First-principles data

Crystal  Space group  System  Method  Remark  Highest-frequency Γ mode without LO–TO splitting [cm⁻¹]
B<sub>2</sub>PSb  R3m, #160  +2% equibiaxial strain in (0001)  MACE-MPA-0+D3(BJ) (machine-learned potential)  without LO-TO splitting  564